r2SCAN gives LaW₄Mo₂N₉ in Amm2 a volume of the conventional unit cell (32 atoms) of 387.5 Å³.
GFN1-xTB (tight binding) predicts that WMo₂VS₈ in Pmm2 has a unit cell volume of 201.5 Å³ and a number of formula units Z of 1.
LDA gives Ge2Se3 in R-3m a volume of the unit cell (hexagonal axes) of 313.5 Å³, a number of atoms in the cell of 15 and a volume per atom of 20.90 Å³.
PET-OMat-S (machine-learned potential) gives Pb₂FeTaO₆ in I4/m (remark: not the ground state) a conventional cell volume of 260.3 Å³, a number of atoms in the cell of 20 and a volume per atom of 13.02 Å³.
r2SCAN gives ScPt₂Si in Cmcm a volume of the unit cell (16 atoms) of 253.9 Å³.
MACE-MPA-0 (machine-learned potential) gives Cd₂Sn₄Se₅Te in P3m1 a unit cell volume (12 atoms) of 326.5 Å³.
HSE06+D3(BJ) gives AuSnBi in R3̄m a unit cell volume (hexagonal axes) of 462.5 Å³, a number of formula units Z of 6 and a volume per atom of 25.70 Å³.
SevenNet-0+D3(BJ) (machine-learned potential) gives SrAcInO₄ in I4mm a cell volume V (14 atoms) of 219.5 Å³.